DFT results

* rhombohedral Mo<sub>3</sub>Cr<sub>3</sub>Ge<sub>2</sub> [R32, no. 155], m/n superlattice, m = 1, n = 1: LDA DOS within ~0.4 eV of E<sub>F</sub> 0.685 states/eV per atom
* monoclinic MnMgRbCl<sub>6</sub> [C2, no. 5]: r²SCAN+U+rVV10 local magnetic moment on Mn 3.79 Bohr magnetons
* triclinic C<sub>16</sub>H<sub>12</sub>Br<sub>2</sub>CuN<sub>2</sub>O<sub>2</sub> [P-1, no. 2]: r²SCAN+rVV10 E above hull 308 meV atom⁻¹, E<sub>coh</sub> 5.04 eV per atom, calculated density 2.19 g/cc
* orthorhombic LaSbTe [Pnma, no. 62]: r²SCAN+rVV10 Im ε<sub>inter</sub> at ħω = 0.5 eV 44, Im ε<sub>inter</sub> at ħω = 0.75 eV 33, Im ε<sub>inter</sub> at ħω = 1 eV 29, Im ε<sub>inter</sub> at ħω = 1.25 eV 24, Im ε<sub>inter</sub> at ħω = 1.5 eV 14, Im ε<sub>inter</sub> at ħω = 2 eV 7.0